DFT results

crystal & symmetry & system & theory & result \\
\hline
magnesite (magnesium carbonate) & R-3c, No. 167 & $\mathrm{H_{i}}$ & r2SCAN+rVV10, against HSE06's band edges & trap depth of the deepest defect level, relative to the nearest band edge 3.27 eV; donor ionisation energy (E$_C$ − E$_D$) 3.27 eV; acceptor level above the VBM 3.91 eV; H⁺ interstitial formation energy at the valence band edge -1.41 eV \\
rhombohedral Bi$_3$AsTe$_6$ & R3m, No. 160 & $\mathrm{H_{i}}$ & r2SCAN+rVV10, against HSE06's band edges & trap depth of the deepest defect level, relative to the nearest band edge 0.29 eV; donor ionisation energy (E$_C$ − E$_D$) 0.29 eV; acceptor level above the VBM 0.36 eV; H⁺ interstitial formation energy at the valence band edge 0.77 eV \\
tetragonal actinium oxychloride & P4/nmm, No. 129 & $\mathrm{H_{i}}$ & r2SCAN+rVV10, against HSE06's band edges & trap depth of the deepest defect level, relative to the nearest band edge 1.75 eV; donor ionisation energy (E$_C$ − E$_D$) 1.75 eV; acceptor level above the VBM 3.97 eV; H⁺ interstitial formation energy at the valence band edge -1.68 eV \\
scrutinyite-type tin(IV) oxide & - & $\mathrm{C_{i}}$ & r2SCAN, against HSE06's band edges & trap depth of the deepest defect level, relative to the nearest band edge 0.99 eV \\
In7GaP8 & F-43m & interstitial H & r2SCAN+rVV10, against HSE06's band edges & trap depth of the deepest defect level, relative to the nearest band edge 0.22 eV; donor ionisation energy (E$_C$ − E$_D$) 0.22 eV; acceptor level above the VBM 1.18 eV; H⁺ interstitial formation energy at the valence band edge 0.82 eV \\